DFT results

CdHg2S2Se in Cmc21
functional: PET-OMAD-S (machine-learned potential)
E$_f$: -0.32 eV atom⁻¹